DFT results

Formula  Functional  Result
Ba$_5$Sb$_4$(100) with an IrO$_2$(110) overlayer  r2SCAN+rVV10  shortest distance across the interface 2.34 Å; interface dipole barrier 1.60 eV
PbS(110) with a HoHg(110) overlayer  r2SCAN+rVV10  shortest distance across the interface 2.62 Å
Si$_2$N$_2$O(100) with a tetragonal MoO$_2$(101) overlayer  r2SCAN+rVV10  shortest distance across the interface 1.67 Å
NbGa$_3$(001) with a NbAs(001) overlayer  r2SCAN+rVV10  shortest distance across the interface 2.60 Å; Φ(NbAs) − Φ(NbGa$_3$) -0.106 eV
Si(100) with a SrS(100) overlayer, fit 3  r2SCAN+rVV10  shortest distance across the interface 2.26 Å; interface dipole barrier -2.02 eV
In$_2$Ge$_2$O$_7$(110) with a HfTe$_2$(0001) overlayer  r2SCAN+rVV10  shortest distance across the interface 3.03 Å; interface dipole barrier -0.83 eV
trigonal SiO$_2$(01-11) with a ZnV$_2$O$_6$(001) overlayer  r2SCAN+rVV10  shortest distance across the interface 1.62 Å
NbAs(001) with a Nb(110) overlayer  r2SCAN+rVV10  shortest distance across the interface 2.54 Å